Calculated properties

When monoclinic Cs$_2$GaP$_3$O$_{10}$ in P2$_1$/c is calculated with r²SCAN, the field gradient Vzz (Ga) is -1.29 ×10²¹ V/m², the field gradient's asymmetry (Ga) is 0.54, the quadrupole coupling size (Ga) is 5.35 MHz and the highest NQR line (Ga) is 2.80 MHz. We ran r²SCAN on rhombohedral La$_4$ZnGa$_2$ in R-3m and found that its reflectance (450 nm) is 61 %, its reflectance (550 nm) is 52 %, its reflectance (633 nm) is 56 % and its reflectance (650 nm) is 57 %. We ran GGA-PBEsol on Sr3SSe2 in P-3m1 (remark: without LO-TO splitting) and found that its top optical phonon is 231 cm-1. When orthorhombic La$_2$FeSi$_3$ in Fmmm is calculated with r²SCAN, the shear modulus is 65.2 GPa, the Young's modulus is 157 GPa, the Poisson ratio is 0.20, the density is 5.32 g/cm³, the hydrostatic bulk modulus is 87.7 GPa and the universal anisotropy index is 0.12. When a random solid solution of LiNb$_x$Ta$_{1-x}$O$_3$ (x = 0.125) in R3c is calculated with HSE, the calculated band gap with spin-orbit coupling is 5.17 eV, the calculated least direct gap is 5.27 eV, the calculated gap bowing is 1.28 eV and the bowing with spin-orbit coupling is 0.95 eV. When an Al atom occupying a Si lattice site in tetragonal AgCuCdSiTe$_4$ in I-4 is calculated with r²SCAN+rVV10 with HSE06 band edges, the transition level above valence band (0/-1) is 0.04 eV and the transition level below conduction band (0/-1) is 1.13 eV. We ran r²SCAN on MgGa2 in Cmmm and found that its nearest neighbours (Ga–Ga) is 2.87 Å and its nearest neighbours (Mg–Ga) is 2.89 Å. We ran r²SCAN on hexagonal Zr$_6$PtSb$_2$ in P-62m (+3.6% (11-20) biaxial strain, out-of-plane dimension fixed) and found that its lowest optical phonon at the zone centre (negative if imaginary) is 85.97 cm⁻¹. We ran r²SCAN on hexagonal MgNi$_3$Sn$_2$ in P6/mmm and found that its resistivity times mean free path along worst axis is 17.0 ×10⁻¹⁶ Ω m². We ran r²SCAN on monoclinic Al$_5$P$_3$As$_2$ in C2 (remark: doubtful) and found that its mean electron mass is 0.32 m_e. We ran r²SCAN on monoclinic MgZnBiSbN$_4$ in Pc and found that its lattice constant a is 5.572 Å, its lattice constant b is 5.838 Å, its lattice constant c is 9.175 Å, its density is 6.668 g/cm³, its mean distance to the nearest neighbour is 2.056 Å and its β of the conventional cell is 127.3 °. We ran r²SCAN on monoclinic NbNiB in C2/m and found that its states at the Fermi level per eV per atom of its element (Nb 4d) is 0.49, its states at the Fermi level per eV per atom of its element (Ni 3d) is 0.51 and its states at the Fermi level per eV per atom of its element (B 2p) is 0.13. We ran GGA-PBEsol on rhombohedral Ti$_2$GaB$_6$ in R-3m and found that its calculated band gap is 0.00 eV. When orthorhombic LaAsTe in Pnma is calculated with r²SCANh, the calculated band gap is 0.55 eV. We ran r²SCAN on Cl as an interstitial at the interface of WSi2(110) on Si(111) (0.49×10¹⁴ per cm²) (remark: another sort of site lies lower; an idealized interface; this method failed its lab check) and found that its shift of the electron barrier (doped less clean) is 0.00 eV. We ran r²SCAN+rVV10 on monoclinic Sr$_2$PaP$_3$ in C2/m and found that its volume is 26.6 Å³/atom.